Calculated properties

Calculations on monoclinic KHfS2F in P21/m with DFT (r2SCAN) yield a SOC-corrected cohesive energy of 5.12 eV per atom.
Calculations on monoclinic Li4YOsO6 in C2 with DFT (r2SCAN) yield a SOC-corrected cohesive energy of 5.16 eV per atom.
With DFT (r2SCAN), we obtain for monoclinic KLuW2O8 a SOC-corrected cohesive energy of 6.33 eV per atom.
With DFT (r2SCAN), we obtain for tetragonal Rb2PtCl2F4 in I4/mmm a SOC-corrected cohesive energy of 3.49 eV per atom.
With DFT (r2SCAN), we obtain for ScTaO4 in P21/c a SOC-corrected cohesive energy of 7.27 eV per atom.
With DFT (r2SCAN), we obtain for orthorhombic Hf2WO4(PO4)2 in Pbcn a SOC-corrected cohesive energy of 6.48 eV per atom.
With r2SCAN+rVV10, we obtain for rhombohedral K2MnHf3S8 in R3m a SOC-corrected cohesive energy of 5.17 eV per atom.
With DFT (r2SCAN), we obtain for triclinic Na2HfSi2O7 in P-1 a SOC-corrected cohesive energy of 6.14 eV per atom.
With DFT (r2SCAN), we obtain for Hf2ON2 in P1 a SOC-corrected cohesive energy of 7.35 eV per atom.
Calculations on orthorhombic Y2HfO5 in Pnma with DFT (r2SCAN) yield a SOC-corrected cohesive energy of 7.39 eV per atom.